Compound  Symmetry  Case  Method  Substitution energy [eV]
TiSn<sub>3</sub>S<sub>4</sub>Te<sub>4</sub>  No. 8  chlorine at the tellurium position (ClTe) (site 1 of 3), 1 in 8  r2SCAN+rVV10+SOC  -1.57
Ni3N  P6322  Mg substituting for Ni, 1 in 18  MACE-MPA-0 (machine-learned potential)  -0.65